DFT results

We ran PET-OMat-S (machine-learned potential) on MgIrP2 [R3m] and found that its volume of the unit cell (hexagonal axes, 12 atoms) is 251.5 Å³.

We ran optB88-vdW on titanium(IV) oxide-II [#60] and found that its cell volume is 124.6 Å³ and its number of atoms in the cell is 12.

When HgSiSe3 [#62] is calculated with r2SCAN meta-GGA, the unit cell volume is 566.6 Å³ and the number of atoms in the cell is 20.

We ran r2SCAN+rVV10 on tetragonal AgTmTe2 and found that its conventional cell volume is 227.6 Å³ and its number of formula units Z is 2.

When Li2PdSb [#216] is calculated with PET-OMAD-S (machine-learned potential), the volume of the conventional unit cell (Z = 4) is 249.5 Å³.

When Ba5N4 [#64] is calculated with SevenNet-0+D3(BJ) (machine-learned potential) (remark: doubtful: it relaxed to a cell whose proportions differ from the given one's by over 8%), the cell volume (36 atoms) is 845.9 Å³.

When MgMn3Fe8O16 [Pm] is calculated with r2SCAN+U, the cell volume V (Z = 1) is 306.9 Å³.

We ran PET-OMat-S (machine-learned potential) on Ba3Sr3Mg3ZnHg2N3 [#47] and found that its conventional cell volume is 403.7 Å³ and its number of formula units Z is 1.

We ran PET-OMat-S+D3(BJ) (machine-learned potential) on Sc2AlN3 [#139] and found that its conventional cell volume is 124.7 Å³, its number of formula units Z is 2 and its volume per atom is 10.39 Å³.

We ran r2SCAN meta-GGA on BaAuSeF [#67] and found that its unit cell volume is 378.4 Å³, its number of formula units Z is 4 and its volume per atom is 23.65 Å³.

When Ba2CdGe2O7 [#113] is calculated with r2SCAN+rVV10, the volume of the unit cell is 409.4 Å³, the number of atoms in the cell is 24 and the volume per atom is 17.06 Å³.

We ran optB86b-vdW on Li3OCl [P4/nmm] and found that its conventional cell volume is 124.4 Å³, its number of atoms in the cell is 10 and its volume per atom is 12.44 Å³.

When ScZn2Ga [#123] is calculated with TPSS, the unit-cell volume (Z = 1) is 64.71 Å³.

When Mn3Sn2Se2 [R-3m] is calculated with DFT (PBEsol), the unit cell volume (hexagonal axes, Z = 3) is 354.4 Å³.

When TiW3P4 [#187] is calculated with r2SCAN meta-GGA, the volume of the unit cell (Z = 1) is 126.7 Å³.

We ran DFT (PBEsol) on Cu2CdSiSe2Te2 [#5] and found that its conventional cell volume is 392.4 Å³, its number of atoms in the cell is 16 and its volume per atom is 24.52 Å³.